{"formula": "Zn2Mn(PO4)2", "sg": "P-1", "xc": "r2SCAN+U shifted to the HSE06 gap", "direct absorption edge (α = 1 μm⁻¹) [eV]": 6.02, "calculated absorption onset relative to the band gap [eV]": 1.70, "direct absorption edge (α = 10 μm⁻¹) [eV]": 7.04, "direct optical absorption coefficient α at λ = 589 nm [per μm]": 0.00, "theoretical maximum power conversion efficiency of a 0.5 μm thick solar cell from direct absorption [%]": 0.0}
{"formula": "wurtzite-derived Zn2PN3", "case": "at 600 K", "xc": "r2SCAN", "frequency below which phonons contribute 50% of κL [cm-1]": 72, "frequency below which phonons contribute 90% of κL [cm-1]": 132}
{"formula": "Be2SnGeAs4", "sg": "I-4", "xc": "r2SCAN", "max. EO coefficient rij [pm/V]": 1.48, "largest EO figure of merit n³r [pm/V]": 57.6, "maximum n³r/ε with ε along the applied field [pm/V]": 4.49}
{"formula": "Y2GaSb4", "sg": "P-4m2", "xc": "r2SCAN", "basal-plane ρe-ph at 300 K [uOhm cm]": 25.61, "ρc (phonon-limited, 300 K) [uOhm cm]": 220.4, "λe-ph": 0.999, "electronic mean free path ℓ at 300 K [nm]": 8.171}